DFT results

NaBiMgSe3 (P21/m) by r2SCAN+rVV10 -> size of the Bi NMR quadrupolar coupling C$_Q$ 25.8 MHz, position of the highest-frequency peak in the bismuth NQR spectrum 4.19 MHz, principal component of the electric field gradient at the magnesium site 0.41 ×10²¹ V/m², Mg-site field-gradient asymmetry parameter 0.58, size of the Mg NMR quadrupolar coupling C$_Q$ 1.96 MHz, position of the highest-frequency peak in the magnesium NQR spectrum 0.555 MHz
Co$_2$ZnGa (P4/mmm, No. 123) by DFT (r2SCAN) -> size of the Zn NMR quadrupolar coupling C$_Q$ 2.72 MHz, position of the highest-frequency peak in the zinc NQR spectrum 0.743 MHz, principal component of the electric field gradient at the gallium site 1.09 ×10²¹ V/m², Ga-site field-gradient asymmetry parameter 0.13, size of the Ga NMR quadrupolar coupling C$_Q$ 4.52 MHz, position of the highest-frequency peak in the gallium NQR spectrum 2.27 MHz
Hf6ZnGa (P4/mmm) by DFT (r2SCAN) -> size of the Ga NMR quadrupolar coupling C$_Q$ 0.264 MHz, position of the highest-frequency peak in the gallium NQR spectrum 0.132 MHz
MoCrP$_2$ (Imm2, No. 44) by DFT (r2SCAN) -> size of the Cr NMR quadrupolar coupling C$_Q$ 5.07 MHz, position of the highest-frequency peak in the chromium NQR spectrum 2.58 MHz
CaVF4 (I41md) by r2SCAN+U -> size of the V NMR quadrupolar coupling C$_Q$ 0.890 MHz, position of the highest-frequency peak in the vanadium NQR spectrum 0.191 MHz
TlCdPaBr6 (P-31c) by r2SCAN+rVV10 -> size of the Br NMR quadrupolar coupling C$_Q$ 95.3 MHz, position of the highest-frequency peak in the bromine NQR spectrum 52.7 MHz
Au4InBiSb2 (I4/mmm) by DFT (r2SCAN) -> size of the Bi NMR quadrupolar coupling C$_Q$ 182 MHz, position of the highest-frequency peak in the bismuth NQR spectrum 30.4 MHz
SiSeS (Ima2) by r2SCAN+rVV10 -> size of the S NMR quadrupolar coupling C$_Q$ 21.5 MHz, position of the highest-frequency peak in the sulfur NQR spectrum 11.5 MHz